amorphous Hf91La9 oxide by r2SCAN meta-GGA (remark: a learned potential made the glass) => static relative permittivity εr 20.2
amorphous Ti62Ta38 oxide by r2SCAN meta-GGA (remark: a learned potential made the glass) => static relative permittivity εr 26.311
SiH glass (atomic ratio Si:H = 50:50, ρ = 1.932 g/cm³) by r2SCAN meta-GGA (remark: a learned potential made the glass) => static relative permittivity εr 9.783
Sn0.44In0.29Ga0.27O1.72 glass by r2SCAN meta-GGA (remark: a learned potential made the glass) => static relative permittivity εr 14.741
Al0.84Hf0.1Ba0.06O1.52 glass by r2SCAN meta-GGA (remark: a learned potential made the glass) => static relative permittivity εr 10.6
In0.79Sn0.15Zn0.06O1.54 glass by r2SCAN meta-GGA (remark: a learned potential made the glass) => static relative permittivity εr 16.500
HfAlOxNy glass (Hf:Al = 58:42, O:N = 93:7) by r2SCAN meta-GGA (remark: a learned potential made the glass) => static relative permittivity εr 14.894
Si0.71K0.29O1.565 glass by r2SCAN meta-GGA (remark: a learned potential made the glass) => static relative permittivity εr 5.72
Si0.55B0.4Al0.05O1.775 glass by r2SCAN meta-GGA (remark: a learned potential made the glass) => static relative permittivity εr 3.805
Ta0.74Ti0.26O2.37 glass by r2SCAN meta-GGA (remark: a learned potential made the glass) => static relative permittivity εr 21.631
Ge–S glass (40 at.% Ge and 60 at.% S) by r2SCAN meta-GGA (remark: a learned potential made the glass) => static relative permittivity εr 10.092
La0.4Zr0.31Ti0.29O1.8 glass by r2SCAN meta-GGA (remark: a learned potential made the glass) => static relative permittivity εr 23.973